DFT results

amorphous GeO2, interstitial Cl, mean over sites / HSE06 (remark: this method missed its lab check; a learned potential made the glass; only 1 of 6 sites gave a value) / vertical defect level above E$_v$, charge state -1 to 0 0.95 eV / vertical transition level (-1 → 0), depth below the conduction band minimum 4.20 eV
amorphous Si2N2O, Cd on Si's site, mean over sites / HSE06 (remark: this method missed its lab check in oxides; a learned potential made the glass; only 1 of 6 sites gave a value) / vertical defect level above E$_v$, charge state 0 to -1 4.94 eV / vertical transition level (0 → -1), depth below the conduction band minimum 0.20 eV
amorphous Al2O3, Gd on Al's site, mean over sites / HSE06 (remark: this method missed its lab check; a learned potential made the glass; only 2 of 6 sites gave a value) / vertical defect level above E$_v$, charge state +1 to 0 2.69 eV / vertical transition level (+1 → 0), depth below the conduction band minimum 2.90 eV
amorphous LaAlO3, Te on Al's site, mean over sites / HSE06 (remark: this method missed its lab check; a learned potential made the glass; often inside a band) / vertical defect level above E$_v$, charge state +2 to +3 -0.05 eV / vertical transition level (+2 → +3), depth below the conduction band minimum 5.32 eV / vertical defect level above E$_v$, charge state +1 to +2 -0.30 eV / vertical transition level (+1 → +2), depth below the conduction band minimum 5.56 eV / vertical defect level above E$_v$, charge state +1 to 0 5.28 eV / vertical transition level (+1 → 0), depth below the conduction band minimum 0.00 eV
amorphous Si3N4, Ce on Si's site, mean over sites / HSE06 (remark: this method missed its lab check in oxides; a learned potential made the glass; only 2 of 6 sites gave a value) / vertical defect level above E$_v$, charge state +1 to 0 1.29 eV / vertical transition level (+1 → 0), depth below the conduction band minimum 2.86 eV
a-SiO (atomic ratio Si:O = 33.3:66.7), H interstitial defect, ⟨…⟩ over sites / HSE06 (remark: this method missed its lab check; a learned potential made the glass; HSE06 spreads holes too much in silica; only 5 of 12 sites gave a value) / vertical defect level above E$_v$, charge state 0 to -1 7.30 eV / vertical transition level (0 → -1), depth below the conduction band minimum 0.18 eV
a-AlHfO (atomic ratio Al:Hf:O = 25:12.5:62.5), Zn incorporated on the Al site, ⟨…⟩ over sites / HSE06 (remark: this method missed its lab check; a learned potential made the glass) / vertical defect level above E$_v$, charge state 0 to -1 2.64 eV / vertical transition level (0 → -1), depth below the conduction band minimum 3.08 eV
amorphous InGaZnO4, interstitial Pt, mean over sites / HSE06 (remark: this method missed its lab check; a learned potential made the glass; only 2 of 6 sites gave a value) / vertical defect level above E$_v$, charge state +1 to 0 2.88 eV / vertical transition level (+1 → 0), depth below the conduction band minimum -0.14 eV / vertical defect level above E$_v$, charge state -1 to 0 1.91 eV / vertical transition level (-1 → 0), depth below the conduction band minimum 0.69 eV
a-HfO (atomic ratio Hf:O = 33.3:66.7), H interstitial defect, ⟨…⟩ over sites / HSE06 (remark: this method missed its lab check; a learned potential made the glass) / vertical defect level above E$_v$, charge state -1 to 0 0.24 eV / vertical transition level (-1 → 0), depth below the conduction band minimum 5.39 eV